magnesium-doped CuInSe2 with a dopant concentration of 10^18.5 cm⁻³, grown at 550 °C with anion and copper shares of 1 and 1 respectively / VASP (PBEsol) / log10 of the hole concentration in cm⁻³: 20.83 / acceptor binding energy: 0.0386 eV / dopant chemical potential relative to saturation: -0.436 eV
LaInTe2 (Pmmn) / HSE / ρ: 6.76 g cm⁻³ / decomposition energy ΔE_d (compound minus competing phases): -1 meV per atom